Q: What does r²SCAN give for the Sr-Zn compound Sr2Zn (Pnma, #62)?
A: The electron spin polarisation at ε_F is 16 %.

Q: What does DD-PBE0 give for a neutral bromine vacancy (site 2 of 2) in potassium strontium tin bromide K2SrSnBr6 (R3, #146) (supercell of 30 atoms)?
A: The theoretical energy of the lowest unoccupied state relative to the highest occupied state is 2.731 eV, the net spin magnetisation per cell is 1 μ_B and the largest atomic spin magnetic moment is 0.372 μ_B.

Task: estimate the GW (G0W0 from r2SCAN) result for SrSb2SnO6 (R3) (+4.5% uniaxial strain along [0001]).
Answer: theoretical band gap 4.84 eV

Task: estimate the PET-OMat-S+D3(BJ) (machine-learned potential) result for the cadmium zinc telluride Cd3ZnTe4 (Amm2, #38) (under uniaxial strain of -3% in the [100] direction) (remark: without LO-TO splitting).
Answer: highest phonon wavenumber at q = 0 (without LO–TO splitting) 169 cm⁻¹

Task: estimate the r²SCAN result for the Hf-Zr-Fe-Ru compound HfZrFeRu (F-43m, #216).
Answer: max. atomic-sphere spin moment m_s 1.28 μ_B

Q: What does r2SCAN+rVV10 with HSE06 band edges give for an orthorhombic GeS(100)/hexagonal BN(0001) heterostructure?
A: The band offset VBM(film) − VBM(substrate) is 1.71 eV and the band offset CBM(film) − CBM(substrate) is -2.12 eV.

Q: What does r2SCAN+rVV10 give for CaTiSb2 (R-3m)?
A: The Ti–Sb nearest-neighbor distance is 2.82 angstrom and the Ca–Sb nearest-neighbor distance is 3.13 angstrom.

Task: estimate the HSE result for the potassium silver telluride KAgTe (P6_3/mmc, #194).
Answer: V/N 32.6 A^3/atom

Q: What does r2SCAN+rVV10 give for the (0001) face of lithium strontium phosphide Li4SrP2 (R-3m, #166)?
A: The surface formation energy is 0.61 J/m2.

Task: estimate the HSE result for the (10-10) face of scandium zirconium nitride Sc2Zr3N4 (P-3m1, #164) (slab thickness = 8.3 Å).
Answer: WF 3.53 eV

Task: estimate the r²SCAN result for the (010) surface of Mn3FeGe2 (Ibam).
Answer: surface formation energy 0.98 J/m2

Task: estimate the r²SCAN result for an isolated Mo solute atom in Ca-Ag compound Ca3Ag8 (Im-3m, #229) (remark: it replaces Ag).
Answer: solution energy E_sol at solute saturation 2.28 eV, volume change -2.2 Å³ per solute atom and magnetic moment m of the solute 2.2 μ_B

Task: estimate the r²SCAN result for the bismuth manganese indium sulfide BiMnIn2S6 (P2_1/m, #11).
Answer: magnetic ordering temperature in the mean-field approximation 149 K, Weiss temperature θ_W -148 K and bandwidth of the spin-wave dispersion 23 meV

Task: estimate the r2SCAN+rVV10 result for the francium cerium zinc selenide FrCeZnSe3 (Cmcm, #63).
Answer: V/N 32.4 A^3/atom

Task: estimate the MS-PBEl result for the scandium gold germanide ScAuGe (P6_3mc, #186) (under uniaxial strain of -0.5% in the [11-20] direction).
Answer: near-Fermi-level density of states (DOS, window half-width ≈ 0.2 eV) 0.320 states/eV per atom

Task: estimate the r²SCAN result for CuGaGeS4 (I-4, #82) (remark: without LO-TO splitting).
Answer: highest phonon wavenumber at q = 0 (without LO–TO splitting) 383 cm⁻¹